We ran DFT-r2SCAN on α-Si3N4 [P31c] and found that its number of 3p electrons per silicon atom in filled states is 1.1, its band center ε_3p − E_VBM of occupied Si states is -5.22 eV, its number of 2p electrons per nitrogen atom in filled states is 4.6 and its band center ε_2p − E_VBM of occupied N states is -3.91 eV.
When ZrPt6Zn [P4/mmm, #123] is calculated with DFT-r2SCAN, the imaginary part of the interband dielectric function at 3 eV is 23 and the imaginary part of the interband dielectric function at 5 eV is 9.3.
When Na4In3SbSe8 [R-3m, #166] is calculated with r2SCAN+rVV10, the calculated electronic band gap is 0.68 eV.
When Ni6GaSn [P4/mmm, #123] is calculated with DFT-r2SCAN, the (ρλ)_max (worst transport axis) is 41.0 ×10⁻¹⁶ Ω m².
We ran r2SCAN+rVV10 shifted to the HSE06 gap on HgIn2SnI4 [C2/m, #12] and found that its calculated energy difference ΔE (absorption onset minus band gap) is 0.30 eV, its photon energy hν at the 10 per micron onset of direct absorption is 2.29 eV, its absorption coefficient at 589 nm from direct transitions is 4.6 per μm and its ideal solar cell efficiency η (thickness L = 0.5 μm, direct absorption) is 22.7 %.
When Ge2BiSbTe5 [Cm] is calculated with DFT-PBEsol, the E_f is -0.08 eV atom⁻¹.
We ran r2SCAN with spin–orbit coupling on RbLa2NbO6 [C2/m, #12] and found that its VB spin splitting is 0.00 meV, its valence-band linear Rashba/Dresselhaus spin-splitting coefficient is 0.00 eV Å, its SOC-induced conduction-band spin splitting is 0.00 meV and its CB spin-splitting coefficient α is 0.00 eV Å.
We ran DFT-r2SCAN on ordered SrTa0.5Nb0.5F7 [Pm, #6] (under biaxial strain of -1.5% in the (001) plane) and found that its length of lattice vector a is 4.798 Å, its lattice constant b is 7.108 Å, its length of lattice vector c is 6.813 Å, its D_calc is 5.128 g/cm^3, its average nearest-neighbor distance ⟨dNN⟩ is 2.011 Å and its d_min(Ta–first shell) is 1.912 Å.
When the (010) surface of SrMn(SeO3)2 [P21/c] (ending in O over half a plane of Se, O and SrO) is calculated with r2SCAN+U, the ESS − EV (filled surface states) is 0.65 eV and the mean of the two principal surface stresses (tension positive) is -0.3 N/m.
We ran DFT-r2SCAN on CaLaNi4Ge2 [P-6m2, #187] and found that its bare conduction-electron plasma energy Ep is 5.12 eV, its minimum unscreened ħω_p over polarizations is 2.02 eV, its lowest plasmon frequency is 13.22 eV, its LSPR quality factor −ε′/ε″ (λ = 633 nm) is 0.15, its fraction of incident sunlight absorbed by an opaque specimen is 42 % and its visible light transmittance of a 10 nm film is 38 %.
We ran DFT-r2SCAN on the As(S) defect (next to 2 Hg and 2 Zn) in HgZn2S3 [Cm, #8] (1-in-15 replacement) and found that its calculated maximum bandgap in the neighbourhood of the Fermi energy is 0.752 eV and its calculated energy gap between occupied and unoccupied states is 0.188 eV.
We ran DFT-r2SCAN on YAl2Ge2 [P-3m1, #164] and found that its absorption cross section per unit volume of a small sphere in water from 400 to 700 nm is 11 μm²/μm³ and its absorption cross section per unit volume of a small sphere in water from 700 to 1350 nm is 7.9 μm²/μm³.